DFT results

* melt-quenched amorphous Sb34Se25Te23Ge18: r²SCAN+rVV10 (remark: a learned potential made the glass; this method failed its lab check; its conductivities tend to be low) harmonic Allen-Feldman heat conductivity at 300 K 0.160 W/mK, heat diffusivity at 300 K 0.124 mm²/s
* amorphous Ge50Si11Se39: r²SCAN+rVV10 (remark: a learned potential made the glass; this method failed its lab check; its conductivities tend to be low) harmonic Allen-Feldman heat conductivity at 300 K 0.224 W/mK, heat diffusivity at 300 K 0.151 mm²/s
* amorphous Hf50La39Si11 oxynitride with 47% N: r²SCAN+rVV10 (remark: a learned potential made the glass; this method failed its lab check; its conductivities tend to be low) harmonic Allen-Feldman heat conductivity at 300 K 0.681 W/mK, heat diffusivity at 300 K 0.317 mm²/s
* melt-quenched amorphous Se55Te28Ge17: r²SCAN+rVV10 (remark: a learned potential made the glass; this method failed its lab check; its conductivities tend to be low) harmonic Allen-Feldman heat conductivity at 300 K 0.123 W/mK, heat diffusivity at 300 K 0.101 mm²/s
* melt-quenched amorphous Al0.7Hf0.13Si0.09La0.08O1.45N0.11: r²SCAN+rVV10 (remark: a learned potential made the glass; this method failed its lab check; its conductivities tend to be low) harmonic Allen-Feldman heat conductivity at 300 K 1.02 W/mK, heat diffusivity at 300 K 0.435 mm²/s
* melt-quenched amorphous Te54Ge27As19: r²SCAN+rVV10 (remark: a learned potential made the glass; this method failed its lab check; its conductivities tend to be low) harmonic Allen-Feldman heat conductivity at 300 K 0.134 W/mK, heat diffusivity at 300 K 0.109 mm²/s
* amorphous Si46N34C20 at 2.736 g/cm³: r²SCAN+rVV10 (remark: a learned potential made the glass; the glass is under strong stress; this method failed its lab check; its conductivities tend to be low) harmonic Allen-Feldman heat conductivity at 300 K 1.35 W/mK, heat diffusivity at 300 K 0.672 mm²/s
* melt-quenched amorphous ZnO-SiO2-In2O3 (molar ratio 78.7:14.9:6.4): r²SCAN+rVV10 (remark: a learned potential made the glass; this method failed its lab check; its conductivities tend to be low) harmonic Allen-Feldman heat conductivity at 300 K 0.713 W/mK, heat diffusivity at 300 K 0.276 mm²/s
* amorphous Zr55Si37La8 oxide: r²SCAN+rVV10 (remark: a learned potential made the glass; this method failed its lab check; its conductivities tend to be low) harmonic Allen-Feldman heat conductivity at 300 K 0.828 W/mK, heat diffusivity at 300 K 0.371 mm²/s
* melt-quenched amorphous Ta2O5-ZnO-TiO2-GeO2 (molar ratio 35.1:25.7:23:16.2): r²SCAN+rVV10 (remark: a learned potential made the glass; this method failed its lab check; its conductivities tend to be low) harmonic Allen-Feldman heat conductivity at 300 K 0.737 W/mK, heat diffusivity at 300 K 0.311 mm²/s
* melt-quenched amorphous Te55Ge25Sb20: r²SCAN+rVV10 (remark: a learned potential made the glass; this method failed its lab check; its conductivities tend to be low) harmonic Allen-Feldman heat conductivity at 300 K 0.155 W/mK, heat diffusivity at 300 K 0.127 mm²/s
* melt-quenched amorphous Al2O3-P2O5 (molar ratio 71:29): r²SCAN+rVV10 (remark: a learned potential made the glass; this method failed its lab check; its conductivities tend to be low) harmonic Allen-Feldman heat conductivity at 300 K 1.08 W/mK, heat diffusivity at 300 K 0.500 mm²/s